DFT results

Cr2Ru2O11 (R32) | derived from the RPA on the spins' coupling (on r2SCAN+U's orbitals) | lead of the best antiparallel order over parallel spins by the RPA: 380 meV per magnetic atom